Computed values

CaSi(BO3)2 (R-3) was studied in r2SCAN, where its net spin moment equals 0.00 μ_B/atom. K2CuAlH6 (Fm-3m) was studied in r2SCAN, where its net spin moment equals 0.00 μ_B/atom. kermesite (Sb2OS2) (P-1) was studied in r2SCAN+D4, where its net spin moment equals 0.00 μ_B/atom. Mg3Mn2VO6 (C2/m) was studied in PBE+U, where its net spin moment equals 0.00 μ_B/atom. Within r2SCAN, Mg13TlPb5 (P4/mmm) is found to have a net spin moment of 0.00 μ_B/atom. Within PBEsol, Fe2SnSi (P-6m2) (at 3 GPa) is found to have a net spin moment of 0.55 μ_B/atom. Within r2SCAN+U, Sr5Mn3As2F10 (Cm) (remark: the magnetic order is undecided) is found to have a net spin moment of 0.25 μ_B/atom. Within PBE, MnFeNi6 (P4/mmm) (-0.8% biaxial strain in the (001) plane) is found to have a net spin moment of 1.23 μ_B/atom. BaYPb (I4/mmm) was studied in PBE, where its net spin moment equals 0.00 μ_B/atom. Within PBE, CeScSi (I4/mmm) is found to have a net spin moment of 0.56 μ_B/atom. NaRa2OsO6 (Fm-3m) was studied in r2SCAN, where its net spin moment equals 0.10 μ_B/atom. Within PBE, Rb2Gd3AsS4 (R3m) is found to have a net spin moment of 0.00 μ_B/atom.